Computed values

1. AlPd₂Mg [Fm-3m, No. 225]: LDA (remark: without LO-TO splitting) highest-frequency Γ mode without LO–TO splitting 314 cm-1
2. NbAuS₂ [P6₃/mmc, No. 194]: r2SCAN onset of interband transitions 0.75 eV, solar absorptance of an opaque sample 59 %, light transmittance τv of a 10 nm layer 36 %, spectral width of the indefinite-permittivity range 0.00 eV, avg. Im ε_inter for λ from 800 to 2500 nm 5.7
3. Sn₁₀Y₁₁ [I4/mmm, No. 139]: r2SCAN average volume per atom 27.6 Å^3/atom
4. Ge₂W₉O₂₇ [Cm, No. 8]: r²SCAN+U average volume per atom 14.4 Å^3/atom
5. Na₂PtB₂O₆ [R-3, No. 148]: r2SCAN splitting of the top two valence bands 0.06 eV
6. YbCd(OH)2Br2 [P3m1]: r²SCAN+rVV10 unscreened Drude plasma energy 0.94 eV, minimum Drude plasma frequency over polarization directions 0.28 eV, lowest plasmon energy ħω_pl 0.85 eV, width of the transparency window above the plasmon 0.00 eV, solar absorptance of an opaque sample 88 %, light transmittance τv of a 10 nm layer 88 %
7. PaPd₃K₂S₆ [Fmmm, No. 69]: r2SCAN DOS at EF with SOC 0.49 per eV per atom
8. Rb2Mg3GeAs4 [C222]: r²SCAN+rVV10 me* along a 0.31 m_e, electron m* (∥ c) 0.31 m_e, electron effective mass along b 2.4 m_e
9. In (101) (I4/mmm) on WSe₂ (0001) (P6₃/mmc): r²SCAN+rVV10 (remark: this method failed a lab check: work of separation) work of interfacial separation 0.39 J m⁻²
10. GaPd₃Sr₂ [P6₃/mmc, No. 194]: r2SCAN E_form -0.66 eV per atom
11. Cs2Tl3F5 [C2/m]: r2SCAN hull distance 45 meV atom⁻¹, E_coh 3.43 eV per atom, mass per unit volume 6.75 g/cm³, ΔHf (incl. SOC) -2.176 eV per atom
12. NdSI [R-3m, No. 166]: r²SCAN+rVV10 mean net atomic charge of Nd from Bader analysis 1.95 e, mean net atomic charge of S from Bader analysis -1.28 e, mean net atomic charge of I from Bader analysis -0.68 e
13. amorphous (La₂O₃)₀.₈₀₂(Ta₂O₅)₀.₀₈₅(HfO₂)₀.₁₁₃: r²SCAN+rVV10 (remark: a learned potential made the glass; this method failed its lab check; its conductivities tend to be low) Allen-Feldman thermal conductivity at room temperature 0.703 W/m-K, thermal diffusivity at room temperature 0.334 mm²/s
14. Ga2SbP [P-4m2]: r²SCAN+rVV10 and r²SCAN band center of the strongest IR absorption 321 cm-1, highest infrared intensity among the vibrational modes 609 km/mol, summed IR intensity ΣI_IR 940 km/mol, highest infrared-active longitudinal optical mode frequency 345 cm-1
15. Zr₃YN₄ [Pm-3m, No. 221]: r²SCAN+rVV10 shear modulus 164 GPa, E-modulus 402 GPa
16. LaBaBS₄ [P2₁/m, No. 11], (001) slab, top layer Ba, then S, from the bulk band edges: HSE06 CBM depth below vacuum 0.93 eV
17. CaFe₂CmO₆ [P-1, No. 2]: r²SCAN+U hull distance 2 meV atom⁻¹, mass per unit volume 7.25 g/cm³, total magnetization 0.00 μB per formula unit, ΔHf (incl. SOC) -2.466 eV per atom
18. Nb₂CaO₄ [Pbcm, No. 57], oxygen vacancy, Wyckoff 4d, x = 0.49, y = 0.64, z = 0.25: HSE06 ZPL position for hole capture by a center of charge -1 1.40 eV, lattice relaxation energy for hole capture by the -1 charge state 0.29 eV, average phonon energy ⟨ħω⟩ for hole trapping at a defect of charge -1 55 meV, lower bound on the Huang–Rhys factor S for hole capture in charge state -1 5.2, classical barrier for nonradiative hole capture in charge state -1 1.07 eV, vertical emission energy for radiative hole capture by the -1 state 1.11 eV
19. YMg (111) (Pm-3m) on GaS (0001) (P6₃/mmc): r²SCAN+rVV10 shortest interfacial contact distance 2.40 Å, interface dipole -2.19 eV
20. Ti₂In₂O₇ [C2/m, No. 12], oxygen self-interstitial: r²SCAN with HSE06 band edges (remark: further charges may be stable) ZPL position for hole capture by a center of charge -2 2.64 eV, lattice relaxation energy for hole capture by the -2 charge state 1.39 eV, average phonon energy ⟨ħω⟩ for hole trapping at a defect of charge -2 34 meV, lower bound on the Huang–Rhys factor S for hole capture in charge state -2 40.5, classical barrier for nonradiative hole capture in charge state -2 0.28 eV, vertical emission energy for radiative hole capture by the -2 state 1.25 eV
21. IrCuCa₃O₆ [C2/c, No. 15]: r²SCAN and HSE06 highest infrared-active longitudinal optical mode frequency 672 cm-1
22. Zn₄ZrSr [P6/mmm, No. 191]: r2SCAN optical dielectric constant (real part, 633 nm) 5.9, imaginary permittivity ε″ at 633 nm 19
23. NiAs-type NiSb: optB88-vdW (remark: without LO-TO splitting) highest-frequency Γ mode without LO–TO splitting 237 cm-1
24. SnZrBaO₅ [R-3m, No. 166]: r2SCAN calculated Eg^dir 3.40 eV
25. AlNb [Fd-3m, No. 227]: LDA N(E) within ~0.2 eV of EF 0.835 states/eV per atom, Fermi-surface average of vF 3.762 10⁵ m/s
26. Ga₂O₃ [Pbcn, No. 60]: r2SCAN electron Fröhlich parameter αe 1.13, polaron binding energy for electrons 90 meV, e⁻ polaron eff. mass 0.29 m_e, average energy of the polar longitudinal-optic modes 78 meV
27. Al₂In₄AgLi₅Te₁₂ [I-4, No. 82]: Meep, on r²SCAN with the gap of HSE06 WGP ER (λ = 248 nm) 51.7 dB
28. AlFeMgO₄ [P4₁22, No. 91]: r²SCAN+U elastic stiffness C11 331 GPa, elastic stiffness C12 81.3 GPa, elastic stiffness C13 150 GPa, elastic stiffness C33 254 GPa, elastic stiffness C44 126 GPa, elastic stiffness C66 56.4 GPa
29. Nb₇As₄ [C2/m, No. 12]: r2SCAN elastic stiffness C11 300 GPa, elastic stiffness C12 143 GPa, elastic stiffness C13 146 GPa, elastic stiffness C22 278 GPa, elastic stiffness C23 129 GPa, elastic stiffness C33 302 GPa
30. Ba6Ga2O [P21/c]: r2SCAN r2SCAN BTE mean free path Λ50 at 50% thermal conductivity accumulation at room temperature 24.2 nm, Γ_4ph/Γ_total of heat-carrying phonons at room temperature (r2SCAN, BTE) 10.8 %
31. IrPdPbO₆ [P-31c, No. 163]: r2SCAN hull distance 51 meV atom⁻¹, E_coh 4.23 eV per atom, mass per unit volume 8.24 g/cm³, ΔHf (incl. SOC) -0.753 eV per atom
32. TcMoO₆ [Fm-3m, No. 225]: r2SCAN magnetic moment per atom 0.00 μB/atom